DFT results

According to PBEsol, LaRu2GeSi (I4mm, #107) (at the lattice parameters of LaCo2GeSi) has a resistivity from phonons at 300 K (in the basal plane) of 25.39 μΩ cm, a resistivity from phonons at 300 K (along c) of 12.43 μΩ cm, an electron-phonon coupling constant λ of 0.403 and an electrons' mean free path at 300 K of 7.137 nm.
According to PBEsol, PtRh (R-3m, #166) has a resistivity from phonons at 300 K (in the basal plane) of 7.231 μΩ cm, a resistivity from phonons at 300 K (along c) of 6.180 μΩ cm, an electron-phonon coupling constant λ of 0.442 and an electrons' mean free path at 300 K of 5.922 nm.
According to r2SCAN, MoNi2Ru (P4/mmm) (remark: doubtful) has a resistivity from phonons at 300 K (in the basal plane) of 23.34 μΩ cm, a resistivity from phonons at 300 K (along c) of 32.09 μΩ cm, an electron-phonon coupling constant λ of 0.883 and an electrons' mean free path at 300 K of 2.392 nm.